[LDA+U] cubic NpO (neptunium monoxide) [#225]: cell volume (Z = 4) = 113.9 Å³, volume per atom = 14.24 Å³
[r²SCANh] cubic TiPdPb [#216]: volume of the conventional unit cell (12 atoms) = 243.6 Å³
[r2SCAN] tetragonal Pd5InSe [#123]: unit cell volume (Z = 1) = 115.8 Å³
[r2SCAN] K3NbSeTe3 [R3m]: cell volume (hexagonal axes) = 913.2 Å³, number of formula units Z = 3
[PW91] hexagonal HfRuN2 [#187]: unit cell volume (Z = 1) = 44.24 Å³
[r2SCAN] tetragonal KCs4CuO2Se [#123]: cell volume (Z = 1) = 311.7 Å³
[optB88-vdW] trigonal CdZnS2 [#164]: volume of the unit cell (8 atoms) = 175.6 Å³, volume per atom = 21.95 Å³
[vdW-DF3-opt2] monoclinic Sn2Si3Ge3 [#8]: unit cell volume = 391.4 Å³, number of formula units Z = 2
[r2SCAN] tetragonal AgTlSe2 [#119]: volume of the unit cell (Z = 2) = 202.1 Å³
[PET-OMat-S (machine-learned potential)] tetragonal Cu2CdO4 [#141]: cell volume V = 366.0 Å³, number of formula units Z = 4, volume per atom = 13.07 Å³
[r2SCAN] Lu3CuO5 [P-6m2]: cell volume V (9 atoms) = 130.5 Å³
[r²SCAN+rVV10] orthorhombic Fr2LiAs [#63]: unit-cell volume (Z = 4) = 612.6 Å³, volume per atom = 38.29 Å³
[r²SCAN+rVV10] CdGa2S3Se [P1]: unit cell volume (Z = 1) = 162.0 Å³, volume per atom = 23.15 Å³
[r2SCAN] orthorhombic Nb3B4 [#71]: cell volume (Z = 2) = 146.4 Å³
[LDA] Li3BrI2 [Imm2]: unit cell volume = 337.7 Å³, number of atoms in the cell = 12
[LDA] hexagonal FeB (iron monoboride) [#187]: volume of the unit cell (2 atoms) = 15.50 Å³